Q: What does r2SCAN give for tetragonal H2 Li2 Pd1 in #139?
A: The cell volume V (Z = 2) is 97.90 Å³.

Q: What does PET-MAD-S 1.6 (machine-learned potential) give for tetragonal Cs1 I1 K1 N1 O8 in #119?
A: The cell volume V is 441.1 Å³ and the number of formula units Z is 2.

Task: estimate the r2SCAN result for trigonal Al1 K1 O4 Ti1 in #147.
Answer: cell volume V (14 atoms) 215.7 Å³

Q: What does r2SCAN give for orthorhombic Al2 Co5 Nb4 Ni1 in #38?
A: The cell volume V is 313.4 Å³ and the number of atoms in the cell is 24.

Q: What does r2SCAN give for rhombohedral Hf2 N9 Sc1 Ti6 in #148?
A: The cell volume V (hexagonal axes) is 549.2 Å³ and the number of formula units Z is 3.

Task: estimate the HSE06 result for monoclinic As3 Be2 N1 Si2 in #5.
Answer: cell volume V 247.2 Å³, number of atoms in the cell 16 and volume per atom 15.45 Å³

Q: What does PET-OMat-S (machine-learned potential) give for RuCo2Si3 in P4/mmm?
A: The cell volume V is 68.71 Å³, the number of atoms in the cell is 6 and the volume per atom is 11.45 Å³.

Q: What does LDA give for dyscrasite (Ag₃Sb) in #25?
A: The cell volume V (4 atoms) is 74.15 Å³.

Q: What does PBEsol give for tetragonal Ca1 N2 in #139?
A: The cell volume V (6 atoms) is 74.19 Å³.

Q: What does PBE give for trigonal Al1 B1 N2 in #156?
A: The cell volume V is 33.51 Å³ and the number of atoms in the cell is 4.

Q: What does r2SCAN give for cubic FeS₂?
A: The cell volume V (Z = 4) is 157.8 Å³.

Q: What does mBEEF give for Zr3P4 in I-43d?
A: The cell volume V (Z = 4) is 484.2 Å³.

Task: estimate the SevenNet-0 (machine-learned potential) result for cubic Li1 Mn2 S4 in #227.
Answer: cell volume V (56 atoms) 956.0 Å³

Task: estimate the MACE-MPA-0 (machine-learned potential) result for monoclinic Ni1 Si2 Ta2 in #12.
Answer: cell volume V (10 atoms) 139.6 Å³

Q: What does rev-vdW-DF2 give for BaSnF4 in P4/nmm?
A: The cell volume V (Z = 2) is 209.2 Å³.

Q: What does HSE06 give for perovskite ScCrO₃ (remark: not the ground state)?
A: The cell volume V is 198.5 Å³, the number of formula units Z is 4 and the volume per atom is 9.923 Å³.

Task: estimate the r2SCAN result for tetragonal Ga2 Nb1 Pt9 in #123.
Answer: cell volume V (12 atoms) 182.5 Å³

Task: estimate the PBEsol result for Ca3MgMo4O16 in C2.
Answer: cell volume V 586.0 Å³ and number of formula units Z 2

Q: What does r2SCAN give for monoclinic Ag4 Sn1 in #12?
A: The cell volume V (Z = 2) is 184.8 Å³.

Task: estimate the PET-MAD-S 1.6 (machine-learned potential) result for tetragonal Pt₂Si (remark: doubtful).
Answer: cell volume V (Z = 2) 92.59 Å³

Task: estimate the HSE06 result for monoclinic C1 Si7 in #6.
Answer: cell volume V (Z = 1) 137.9 Å³

Task: estimate the r²SCAN+rVV10 result for orthorhombic Mg2 Te3 Zn1 in #36.
Answer: cell volume V 759.1 Å³ and number of formula units Z 4

Q: What does PBEsol give for orthorhombic Nb1 Si2 Ti1 in #25?
A: The cell volume V is 59.48 Å³, the number of atoms in the cell is 4 and the volume per atom is 14.87 Å³.

Task: estimate the EAM (force field) result for cubic Al in #225.
Answer: cell volume V (4 atoms) 65.55 Å³ and volume per atom 16.39 Å³

Q: What does PBEsol give for BaPrAlO4 in I4mm?
A: The cell volume V (14 atoms) is 181.8 Å³ and the volume per atom is 12.99 Å³.

Task: estimate the PBE result for K3Ta3O6(BO3)2 in P-62m.
Answer: cell volume V 269.0 Å³ and number of atoms in the cell 20

Task: estimate the GFN1-xTB (tight binding) result for orthorhombic C4 Hf1 Ti3 in #65.
Answer: cell volume V 165.4 Å³ and number of formula units Z 2

Q: What does MACE-MPA-0 (machine-learned potential) give for orthorhombic C1 O8 Si2 Sn1 in #47?
A: The cell volume V is 104.0 Å³ and the number of formula units Z is 1.

Q: What does PET-OMat-S (machine-learned potential) give for tetragonal Co1 Ni2 Pd1 in #123?
A: The cell volume V is 47.99 Å³ and the number of formula units Z is 1.

Q: What does rigid-ion Morse (force field) give for rhombohedral Fe1 Li1 O6 Sn1 Zr1 in #146 (remark: not the ground state)?
A: The cell volume V (hexagonal axes, Z = 3) is 337.4 Å³.

Task: estimate the SevenNet-l3i5 (machine-learned potential) result for orthorhombic Cu1 Te2 Zn1 in #26.
Answer: cell volume V (8 atoms) 219.3 Å³

Q: What does HSE06 give for B33 HfPt in #63?
A: The cell volume V is 147.5 Å³ and the number of atoms in the cell is 8.